Computed values

crystal, functional, remark, S_vib at T = 300 K [k_B per atom], ZPVE [meV atom⁻¹]
amorphous As19Ge11Se70, r²SCAN+rVV10, a learned potential made the glass, 5.02, 26.9
amorphous Ta94Al6 oxide, r²SCAN+rVV10, a learned potential made the glass, 2.43, 72.6
amorphous Zn58Sn26In16 oxide, r²SCAN+rVV10, a learned potential made the glass, 2.68, 61.2
amorphous Fe0.67Co0.17W0.05P0.11 alloy, r²SCAN, a learned potential made the glass; some cells are partly ordered, 3.52, 38.0
amorphous Ge10Se90, r²SCAN+rVV10, a learned potential made the glass, 5.23, 25.5
amorphous Sb38S62, r²SCAN+rVV10, -, 4.38, 32.8
amorphous W0.55Ir0.4Au0.05 alloy, r²SCAN, a learned potential made the glass, 4.71, 24.5
a-Si0.65Na0.3B0.05O1.525, r²SCAN+rVV10, a learned potential made the glass, 1.98, 95.0
a-In0.66Si0.22Ge0.12O1.67, r²SCAN+rVV10, a learned potential made the glass, 2.42, 73.3
"amorphous aluminum hafnium strontium oxynitride (Hf/(Al+Hf+Sr) = 0.17, Sr/(Al+Hf+Sr) = 0.06, N/(N+O) = 0.07)", r²SCAN+rVV10, a learned potential made the glass, 1.84, 84.8
amorphous Ti48Ta25Ge20Nb7 oxide, r²SCAN+rVV10, a learned potential made the glass, 2.21, 75.0
"a-Si-H-N (12 at.% H and 11 at.% N, balance Si, 2.251 g/cc)", r²SCAN+rVV10, a learned potential made the glass, 2.09, 84.5
a-Sb0.21S0.79, r²SCAN+rVV10, a learned potential made the glass, 4.17, 37.4
a-Al0.4Si0.3Y0.3O1.65, r²SCAN+rVV10, a learned potential made the glass, 1.90, 86.8
amorphous Fe0.53Co0.36Nb0.11 alloy, r²SCAN, a learned potential made the glass; some cells are partly ordered, 3.61, 35.9
a-Ge0.22Sb0.2Te0.33Se0.25, r²SCAN+rVV10, a learned potential made the glass, 5.53, 21.0